DFT results

r²SCAN run on Zr6PtAs2 (space group P-62m) finished: product of resistivity and electron mean free path along the least favourable axis = 34.7 ×10⁻¹⁶ Ω m²
r²SCAN+rVV10 run on amorphous As30Ge20Sb20Te30 (remark: a learned potential made the glass; this method failed its lab check; its conductivities tend to be low) finished: thermal conductivity at 300 K from Allen-Feldman theory = 0.146 W/m-K, thermal diffusivity (300 K) = 0.112 mm²/s